{"compound": "Ti3AgS6", "space_group": "P-31c, no. 163", "method": "r²SCAN", "principal EFG component V_zz at the Ag site [×10²¹ V/m²]": -1.70, "EFG asymmetry parameter η at the Ag site": 0.00, "principal EFG component V_zz at the S site [×10²¹ V/m²]": 2.61, "EFG asymmetry parameter η at the S site": 0.28, "size of the S NMR quadrupolar coupling C_Q [MHz]": 4.37, "highest pure quadrupole resonance frequency of sulfur [MHz]": 2.22}